Simulation summary

With r2SCAN, harmonic, we obtain for tetragonal Hg₃BeSe₄ (I4̄2m, no. 121) a ratio of the lowest phonon gap's upper edge to its lower (1 if there is no gap) by r2SCAN of 1.4, a zero-point energy by r2SCAN of 27.6 meV per atom and a vibrational entropy at 298 K by r2SCAN of 347.2 J/(mol K). Calculations on Zr2N2S (P63/mmc) with r2SCAN, harmonic yield a ratio of the lowest phonon gap's upper edge to its lower (1 if there is no gap) by r2SCAN of 1.18, a zero-point energy by r2SCAN of 65.0 meV per atom and a vibrational entropy at 298 K by r2SCAN of 94.5 J/(mol K). Calculations on tetragonal Ca₂Zn₇Ga (P4̄m2, no. 115) with r2SCAN, harmonic yield a ratio of the lowest phonon gap's upper edge to its lower (1 if there is no gap) by r2SCAN of 1.04, a zero-point energy by r2SCAN of 25.0 meV per atom and a vibrational entropy at 298 K by r2SCAN of 386 J/(mol K). With r2SCAN, harmonic, we obtain for rhombohedral Li₂Cd₃O₄ (R3̄m, no. 166) a ratio of the lowest phonon gap's upper edge to its lower (1 if there is no gap) by r2SCAN of 1.01, a zero-point energy by r2SCAN of 54.2 meV per atom and a vibrational entropy at 298 K by r2SCAN of 205.2 J/(mol K). Experiment gives Be2SiO4 (R-3) a standard entropy of 64.31 J/(mol K) (298.15 K). Calculations on tetragonal beryllium silicate (Be₂SiO₄) (I4̄2d, no. 122) with r2SCAN, harmonic yield a ratio of the lowest phonon gap's upper edge to its lower (1 if there is no gap) by r2SCAN of 1, a zero-point energy by r2SCAN of 110.3 meV per atom and a vibrational entropy at 298 K by r2SCAN of 60.2 J/(mol K). Calculations on cubic Re₃Ni (Pm3̄m, no. 221) (element: Ni) with r2SCAN, harmonic yield a ratio of the lowest phonon gap's upper edge to its lower (1 if there is no gap) by r2SCAN of 1.19, a zero-point energy by r2SCAN of 28.8 meV per atom, a vibrational entropy at 298 K by r2SCAN of 135.6 J/(mol K), a mean frequency of Ni's vibrations by r2SCAN of 212 cm⁻¹, a mean force constant of Ni by r2SCAN of 159 N/m and a root-mean-square displacement of Ni along one axis at 0 K by r2SCAN of 0.0376 Å. Calculations on trigonal Li₂ScHO₂ (P3̄m1, no. 164) (element: H) with r2SCAN, harmonic yield a ratio of the lowest phonon gap's upper edge to its lower (1 if there is no gap) by r2SCAN of 1, a zero-point energy by r2SCAN of 77.5 meV per atom, a vibrational entropy at 298 K by r2SCAN of 91.8 J/(mol K), a mean frequency of H's phonons by r2SCAN of 791 cm⁻¹, a mean force constant of H by r2SCAN of 38 N/m and a root-mean-square displacement of H along one axis at 0 K by r2SCAN of 0.1497 Å. Calculations on calcite-type aluminum orthoborate (AlBO3) (R3̄c, no. 167) with r2SCAN, harmonic yield a ratio of the lowest phonon gap's upper edge to its lower (1 if there is no gap) by r2SCAN of 1.03, a zero-point energy by r2SCAN of 114.5 meV per atom and a vibrational entropy at 298 K by r2SCAN of 45.5 J/(mol K). With r2SCAN+rVV10, harmonic, we obtain for Cs2SbH (I4mm) a ratio of the lowest phonon gap's upper edge to its lower (1 if there is no gap) by r2SCAN of 2.96, a zero-point energy by r2SCAN of 43.7 meV per atom and a vibrational entropy at 298 K by r2SCAN of 198.8 J/(mol K). Calculations on rhombohedral Sc₂PbS (R3̄m, no. 166) with r2SCAN, harmonic yield a ratio of the lowest phonon gap's upper edge to its lower (1 if there is no gap) by r2SCAN of 1.43, a zero-point energy by r2SCAN of 34.4 meV per atom and a vibrational entropy at 298 K by r2SCAN of 136.4 J/(mol K). Calculations on AlB3C3 (P6322) with r2SCAN, harmonic yield a ratio of the lowest phonon gap's upper edge to its lower (1 if there is no gap) by r2SCAN of 1.01, a zero-point energy by r2SCAN of 129.3 meV per atom and a vibrational entropy at 298 K by r2SCAN of 60.9 J/(mol K). Calculations on rhombohedral PbHf(BO₃)₂ (R3̄, no. 148) with r2SCAN, harmonic yield a ratio of the lowest phonon gap's upper edge to its lower (1 if there is no gap) by r2SCAN of 1.39, a zero-point energy by r2SCAN of 91.0 meV per atom and a vibrational entropy at 298 K by r2SCAN of 198 J/(mol K). With r2SCAN, harmonic, we obtain for cubic YBe₂ (Fd3̄m, no. 227) a ratio of the lowest phonon gap's upper edge to its lower (1 if there is no gap) by r2SCAN of 1.26, a zero-point energy by r2SCAN of 50.4 meV per atom and a vibrational entropy at 298 K by r2SCAN of 71.4 J/(mol K). Calculations on orthorhombic Ti₃CN₂ (Immm, no. 71) with r2SCAN, harmonic yield a ratio of the lowest phonon gap's upper edge to its lower (1 if there is no gap) by r2SCAN of 1.23, a zero-point energy by r2SCAN of 77.1 meV per atom and a vibrational entropy at 298 K by r2SCAN of 84.0 J/(mol K). With r2SCAN+rVV10, harmonic, we obtain for rhombohedral CaPtGe₂Te₆ (R3̄m, no. 166) a ratio of the lowest phonon gap's upper edge to its lower (1 if there is no gap) by r2SCAN of 1, a zero-point energy by r2SCAN of 20.4 meV per atom and a vibrational entropy at 298 K by r2SCAN of 434 J/(mol K). Calculations on monoclinic CsRbGa₂TaO₅(AsO₄) (P2₁, no. 4) with r2SCAN, harmonic yield a ratio of the lowest phonon gap's upper edge to its lower (1 if there is no gap) by r2SCAN of 1.29, a zero-point energy by r2SCAN of 63.9 meV per atom and a vibrational entropy at 298 K by r2SCAN of 376 J/(mol K). With r2SCAN, harmonic, we obtain for ScTi2N3 (C2/m) (element: Ti) a ratio of the lowest phonon gap's upper edge to its lower (1 if there is no gap) by r2SCAN of 1.13, a zero-point energy by r2SCAN of 73.6 meV per atom, a vibrational entropy at 298 K by r2SCAN of 88.2 J/(mol K), a mean frequency of Ti's vibrations by r2SCAN of 254 cm⁻¹, a mean force constant of Ti by r2SCAN of 198 N/m and a root-mean-square displacement of Ti along one axis at 0 K by r2SCAN of 0.0391 Å. Calculations on tetragonal Ba₂FeO₃I (P4/nmm, no. 129) with harmonic phonons (r2SCAN+rVV10, with PBEsol+U's Born charges) yield a ratio of the lowest phonon gap's upper edge to its lower (1 if there is no gap) by r2SCAN of 1.18, a zero-point energy by r2SCAN of 40.9 meV per atom, a vibrational entropy at 298 K by r2SCAN of 213.5 J/(mol K) and a harmonic heat capacity at 298 K by r2SCAN of 155.4 J/(mol K). Calculations on rhombohedral Ti₈N₅ (R3̄m, no. 166) with r2SCAN, harmonic yield a ratio of the lowest phonon gap's upper edge to its lower (1 if there is no gap) by r2SCAN of 1.21, a zero-point energy by r2SCAN of 69.9 meV per atom and a vibrational entropy at 298 K by r2SCAN of 212 J/(mol K). With r2SCAN, harmonic, we obtain for Zr5Pt3 (P63/mcm) a ratio of the lowest phonon gap's upper edge to its lower (1 if there is no gap) by r2SCAN of 1, a zero-point energy by r2SCAN of 22.0 meV per atom and a vibrational entropy at 298 K by r2SCAN of 334.4 J/(mol K). As measured, BaO (Fm-3m) has a standard entropy of 70.4 J/(mol K) (298 K). Calculations on B1 barium oxide (BaO) with r2SCAN, harmonic yield a ratio of the lowest phonon gap's upper edge to its lower (1 if there is no gap) by r2SCAN of 1, a zero-point energy by r2SCAN of 29.5 meV per atom and a vibrational entropy at 298 K by r2SCAN of 72.6 J/(mol K). With r2SCAN+rVV10, harmonic, we obtain for Y2Th4SnSe12 (C2/m) a ratio of the lowest phonon gap's upper edge to its lower (1 if there is no gap) by r2SCAN of 1, a zero-point energy by r2SCAN of 22.5 meV per atom and a vibrational entropy at 298 K by r2SCAN of 798 J/(mol K). With r2SCAN, harmonic, we obtain for rhombohedral Cd₃InAlO₆ (R3m, no. 160) a ratio of the lowest phonon gap's upper edge to its lower (1 if there is no gap) by r2SCAN of 1.04, a zero-point energy by r2SCAN of 59.1 meV per atom and a vibrational entropy at 298 K by r2SCAN of 255 J/(mol K). Calculations on RuTeSe (P213) (element: Te) with r2SCAN+rVV10, harmonic yield a ratio of the lowest phonon gap's upper edge to its lower (1 if there is no gap) by r2SCAN of 1, a zero-point energy by r2SCAN of 34.7 meV per atom, a vibrational entropy at 298 K by r2SCAN of 89.1 J/(mol K), a mean frequency of Te's vibrations by r2SCAN of 165 cm⁻¹, a mean force constant of Te by r2SCAN of 224 N/m and a root-mean-square displacement of Te along one axis at 0 K by r2SCAN of 0.0302 Å. With r2SCAN, harmonic, we obtain for Sr2AlGe3 (P3m1) a ratio of the lowest phonon gap's upper edge to its lower (1 if there is no gap) by r2SCAN of 1.09, a zero-point energy by r2SCAN of 27.7 meV per atom and a vibrational entropy at 298 K by r2SCAN of 225.6 J/(mol K). In experiments on Ag2MoO4 (Fd-3m), the standard entropy is 51 cal/(mol K) (298 K). With r2SCAN, harmonic, we obtain for cubic silver molybdate (Ag₂MoO₄) (Fd3̄m, no. 227) a ratio of the lowest phonon gap's upper edge to its lower (1 if there is no gap) by r2SCAN of 1.42, a zero-point energy by r2SCAN of 52.5 meV per atom and a vibrational entropy at 298 K by r2SCAN of 226.8 J/(mol K). With r2SCAN, harmonic, we obtain for hexagonal Hf₃CdC₂ (P6₃/mmc, no. 194) a ratio of the lowest phonon gap's upper edge to its lower (1 if there is no gap) by r2SCAN of 2.34, a zero-point energy by r2SCAN of 52.4 meV per atom and a vibrational entropy at 298 K by r2SCAN of 163.8 J/(mol K). With r2SCAN, harmonic, we obtain for orthorhombic Ba₄InTaO₈ (Cmmm, no. 65) a ratio of the lowest phonon gap's upper edge to its lower (1 if there is no gap) by r2SCAN of 1.03, a zero-point energy by r2SCAN of 48.0 meV per atom and a vibrational entropy at 298 K by r2SCAN of 388 J/(mol K). Calculations on orthorhombic In₅As₃Se₃ (Pmm2, no. 25) with r2SCAN+rVV10, harmonic yield a ratio of the lowest phonon gap's upper edge to its lower (1 if there is no gap) by r2SCAN of 1, a zero-point energy by r2SCAN of 26.0 meV per atom and a vibrational entropy at 298 K by r2SCAN of 444 J/(mol K). Calculations on As2TeSe2 (P21/c) with r2SCAN+rVV10, harmonic yield a ratio of the lowest phonon gap's upper edge to its lower (1 if there is no gap) by r2SCAN of 1.22, a zero-point energy by r2SCAN of 25.4 meV per atom and a vibrational entropy at 298 K by r2SCAN of 203.5 J/(mol K). Calculations on orthorhombic Nb₁₁RuSi₂₄ (C222, no. 21) (element: Ru) with r2SCAN, harmonic yield a ratio of the lowest phonon gap's upper edge to its lower (1 if there is no gap) by r2SCAN of 1, a zero-point energy by r2SCAN of 50.3 meV per atom, a vibrational entropy at 298 K by r2SCAN of 774 J/(mol K), a mean frequency of Ru's vibrations by r2SCAN of 142 cm⁻¹, a mean force constant of Ru by r2SCAN of 131 N/m and a root-mean-square displacement of Ru along one axis at 0 K by r2SCAN of 0.0357 Å. With r2SCAN, harmonic, we obtain for tetragonal NaBaAlWO₆ (P4/nmm, no. 129) a ratio of the lowest phonon gap's upper edge to its lower (1 if there is no gap) by r2SCAN of 1.05, a zero-point energy by r2SCAN of 65.9 meV per atom and a vibrational entropy at 298 K by r2SCAN of 197 J/(mol K).